With r²SCAN+U+rVV10, we obtain for the vanadium tungsten chloride VWCl6 (P-31m, #162) a shear modulus of 7 GPa and a Young's modulus of 19 GPa.
Calculations on intermetallic TiCoNiAl (F-43m, #216) with DFT (r2SCAN) yield an elastic constant (C11) of 280 GPa, an elastic constant (C12) of 123 GPa and an elastic constant (C44) of 139 GPa.
With DFT (r2SCAN), we obtain for intermetallic MgV4Os5 (P4/mmm, #123) a shear modulus of 141 GPa and a Young's modulus of 356 GPa.
Calculations on the (11-3) facet of double perovskite Ca2ScSbO6 with DFT (r2SCAN) yield a surface energy of 1.49 J/m².
With r²SCAN+rVV10, we obtain for the potassium indium selenide KInSe2 (C2/c, #15) an energy above hull of 13 meV/atom, a cohesive energy of 3.34 eV/atom and a density of 4.14 g/cm³.
Calculations on Nb4Co3IrPb4 (P-43m) with DFT (r2SCAN) yield an elastic Debye temperature of 293.1 K.
With DFT (r2SCAN), we obtain for Ag3HfF9 (Cc) an electron mass (along b) of 11 m_e and an electron mass (at 8° from [101]) of 44 m_e.
With DFT (r2SCAN), we obtain for rhombohedral dysprosium oxyfluoride (remark: 4f levels left out) a gap slope with pressure of 11.1 meV/GPa, a calculated gap slope with log volume of -1.70 eV, a calculated least direct gap slope with log volume of -1.70 eV and a hydrostatic bulk modulus of 154 GPa.
Calculations on intermetallic AgIn5 (P4/mmm, #123) with DFT (r2SCAN) yield a states at the Fermi level per eV per atom of its element (Ag 4d) of 0.051, a states at the Fermi level per eV per atom of its element (In 5s) of 0.15 and a states at the Fermi level per eV per atom of its element (In 5p) of 0.34.
With DFT (r2SCAN), we obtain for CaAu2Ga2 (P4/nmm) a plasma frequency of 5.41 eV, a rms Fermi velocity of 7.91 ×10⁵ m/s, a resistivity times mean free path of 13.7 ×10⁻¹⁶ Ω m², a lowest plasma frequency of 3.13 eV, a highest plasma frequency of 6.25 eV and a resistivity times mean free path along best axis of 10.2 ×10⁻¹⁶ Ω m².
With DFT (r2SCAN), we obtain for HfTeO5 (C2/c, #15) (at a temperature of 600 K) a median free path (heat carriers) of 16 nm, a median speed (heat carriers) of 4.0 km/s and a median lifetime (heat carriers) of 3.6 ps.
Calculations on ZnInPS (R3m, #160) with B3LYP yield a calculated least direct gap of 1.79 eV, a density of 4.19 g/cm³ and an energy above competing phases of 58 meV/atom.
With r²SCAN with HSE06 band edges, we obtain for Pm_Sr in strontium molybdenum oxide Sr3MoO6 (P2_1/c, #14) (2a position (0, 0, 0), optimal growth conditions for forming this defect) (remark: further charges may be stable) a formation energy with Fermi level at valence band top (charge +1) of -3.14 eV and a formation energy with Fermi level at valence band top (charge 0) of -0.10 eV.
With DFT (r2SCAN), we obtain for PbB5O7F3 (Cmc21) (at 300 K) a frequency below which heat is carried in 100 nm grains (90%) of 604 cm-1.
Calculations on the lanthanum rhodium germanide La3Rh6Ge5 (Pmmn, #59) with DFT (r2SCAN) yield a states at the Fermi level of 0.40 per eV per atom.
With r²SCAN+rVV10, we obtain for a K2Te (110) [Fm-3m]/CuGaS2 (101) [I-42d] junction a work of separation of 0.684 J/m², a shortest distance across of 2.63 Å and an interface dipole of -2.54 eV.